Calculated properties

Calculations on Ti3Fe3Ir3Ga2Ge (Imm2) with r²SCAN yield a formation enthalpy of -0.57 eV per atom.
Calculations on AlLu2TaO7 (Cmcm) with GGA-PBEsol yield a formation enthalpy of -3.02 eV per atom.
Calculations on Hf3NiAl2C (Fd-3m) with r²SCAN yield a principal component of the electric field gradient at the carbon site of -0.32 ×10²¹ V/m² and an electric field gradient asymmetry η at the carbon nucleus of 0.00.
With r²SCAN, we obtain for MgAu4Zn3 (R3) an rms electron velocity at the Fermi level of 9.81 10⁵ m/s.